Simulation summary

| Compound | Space group | System | Method | Remark | Result |
|---|---|---|---|---|---|
| ordered Mg₀.₂Hg₀.₄Cd₀.₄Te | I-4m2, tetragonal | holes in the valence band | r2SCAN + spin-orbit coupling | The undoped crystal's own electrons and holes change the coefficient by 10 μV/K or more up to 10¹⁸ per cm³ at 600 K and up to 10¹⁹ at 900 K, and the second set's often at heavier doping and lower temperature too. Those values, of which some even have their sign reversed, hang on the gap, and on giving electrons and holes the same relaxation time. r2SCAN usually makes a gap too narrow. HSE06 gives these bands a gap of 0.77 eV | Seebeck coefficient (1e+18 cm⁻³ doping, 300 K) 454 μV K⁻¹; Seebeck coefficient (1e+19 cm⁻³ doping, 300 K) 267 μV K⁻¹; Seebeck coefficient (1e+20 cm⁻³ doping, 300 K) 110 μV K⁻¹; Seebeck coefficient (1e+21 cm⁻³ doping, 300 K) 29 μV K⁻¹ |
| BaIn2(P2O7)2 | C2/c | electrons | r2SCAN + spin-orbit coupling | - | Seebeck coefficient (1e+18 cm⁻³ doping, 300 K) -406 μV K⁻¹; Seebeck coefficient (1e+19 cm⁻³ doping, 300 K) -215 μV K⁻¹; Seebeck coefficient (1e+20 cm⁻³ doping, 300 K) -69 μV K⁻¹ |
| CuPtGaO₄ | Imma, orthorhombic | n-type carriers | r2SCAN + spin-orbit coupling | The undoped crystal's own electrons and holes change the coefficient by 10 μV/K or more up to 10¹⁹ per cm³ at 600 K and up to 10²⁰ at 900 K, and the second set's often at heavier doping and lower temperature too. Those values hang on the gap, and on giving electrons and holes the same relaxation time. r2SCAN usually makes a gap too narrow. HSE06 gives these bands a gap of 1.43 eV | Seebeck coefficient (1e+18 cm⁻³ doping, 300 K) -444 μV K⁻¹; Seebeck coefficient (1e+19 cm⁻³ doping, 300 K) -250 μV K⁻¹; Seebeck coefficient (1e+20 cm⁻³ doping, 300 K) -95 μV K⁻¹; Seebeck coefficient (1e+21 cm⁻³ doping, 300 K) -70 μV K⁻¹ |
| LaYCu₂O₄ | P-3m1, trigonal | holes in the valence band | r2SCAN + spin-orbit coupling | - | Seebeck coefficient (1e+18 cm⁻³ doping, 300 K) 800 μV K⁻¹; Seebeck coefficient (1e+19 cm⁻³ doping, 300 K) 602 μV K⁻¹; Seebeck coefficient (1e+20 cm⁻³ doping, 300 K) 404 μV K⁻¹; Seebeck coefficient (1e+21 cm⁻³ doping, 300 K) 210 μV K⁻¹ |